[TASK] Fe2Li2Sr3O5Se2 (I4/mmm) (remark: another spin order may be lower): net moment per formula unit = 9.84 μB
[HSE06] Gd3YO6 (Ia-3): total magnetic moment = 0.00 μB/formula unit
[r²SCAN+rVV10] In3Te4 (R-3m): net moment = 0.00 μB per formula unit
[mBEEF] Ta2IrCo3Ni2 (Cmmm) (remark: another spin order may be lower): magnetic moment per formula unit = 1.82 μB
[r2SCAN] Pd3MgO7 (R-3): total spin moment = 0.00 μB/formula unit
[r2SCAN] Ga4Fe (Im-3m): total spin moment = 1.9 μB per formula unit
[r²SCAN+rVV10] FeC2N2 (P4_2/mnm): total spin moment = 0.00 μB/formula unit
[r²SCAN+U+rVV10] V2MnBr6 (C2/m): magnetic moment = 0.00 μB/formula unit
[r2SCAN] Ni4CoB5 (Cmcm): total spin moment = 0.00 μB/formula unit
[r2SCAN] FeSiO4H (Pm): net moment = 0.00 μB per formula unit
[r2SCAN] Cr2MnSe4 (P-1) (remark: doubtful): total spin moment per formula unit = 0.00 μB
[r²SCAN+rVV10] Cs4ON10 (C2): magnetic moment per formula unit = 0.00 μB
[r2SCAN] elpasolite CeKCs2F6: net moment per formula unit = 1.0 μB
[PBE] PdCoMn (P3m1) (remark: another spin order may be lower): net magnetic moment = 5.67 μB per formula unit
[r2SCAN] BiPdLa (F-43m): magnetic moment = 0.00 μB per formula unit
[WC] Fe3Ni2 (C2/m): net moment = 8.65 μB per formula unit
[r2SCAN] Al2Pt2CoMn (P4/mmm) (remark: the magnetic order is undecided): magnetic moment = 0.00 μB per formula unit
[r2SCAN] NaCuMnF6 (P42nm) (remark: another spin order may be lower): total spin moment = 3.00 μB per formula unit
[r2SCAN] Sr2PdC3 (P4/mmm): magnetic moment = 0.00 μB/formula unit
[r2SCAN] GaZn2O2N (Cmc2_1): net magnetic moment per formula unit = 0.00 μB
[r²SCAN+rVV10] Bi2GeSe4 (R3m): net magnetic moment = 0.00 μB/formula unit
[r2SCAN] YLiB (Cmcm): net moment per formula unit = 0.00 μB
[r²SCAN+rVV10] ScGe3As5 (P2_1/m): net magnetic moment per formula unit = 0.00 μB
[r2SCAN] CrNi15Zn4 (P4/mmm): net magnetic moment = 3.97 μB per formula unit